First-principles data

compound	space group	case	method	remark	result
monoclinic AgPO3	P21/c	-	r²SCAN	-	energy above hull 0.0 meV/atom; cohesive energy 4.66 eV/atom; density 4.72 g/cm³
tetragonal AgInSnO4	I-4	-	HSE	without LO-TO splitting	highest zone-center phonon frequency 742 cm-1
stannite Ag2CdSnS4	-	point defect V_Ag	r²SCAN+rVV10 with HSE06 band edges	-	transition level above valence band (0/-1) 0.09 eV; transition level below conduction band (0/-1) 1.22 eV
BaIn2Te4	I422	(100) surface, 8.5 Å film	r²SCAN+D3(BJ)-ATM	-	theoretical smallest direct gap 1.862 eV